First-principles data

| Compound | Space group | System | Method | Electronic specific heat coefficient Cel/T [mJ/(mol K²)] |
|---|---|---|---|---|
| monoclinic NiRuMo | P2₁/m | - | PBEsol+DMFT | 7.212 |
| tetragonal RhW | P4/mmm | (110) surface, slab thickness = 11.6 Å | PBEsol+DMFT | 4.132 |
| CoPt3 | Pm-3m | -0.75% uniaxial strain along [110] | PBEsol+DMFT | 87.20 |
| hexagonal VRu₃Ta₂N₆ | P-6m2 | - | PBEsol+DMFT | 27.00 |